{"compound": "cubic double perovskite Ba₂ScTaO₆", "method": "r²SCAN", "⟨ħω_LO⟩ [meV]": 74}